Calculated properties

rhombohedral C3PY5 [No. 146]
functional: r²SCAN
volume of the unit cell (hexagonal axes, Z = 9): 1538 Å³
volume per atom: 18.99 Å³

monoclinic C3NZr6 [No. 5]
functional: PET-OMat-S (machine-learned potential)
conventional cell volume: 309.2 Å³
number of atoms in the cell: 20

LuTiNi2H6 [Amm2]
functional: r²SCAN
volume of the conventional unit cell (20 atoms): 152.4 Å³

tetragonal Na2Pt [No. 140]
functional: r²SCAN
unit cell volume: 273.6 Å³
number of atoms in the cell: 12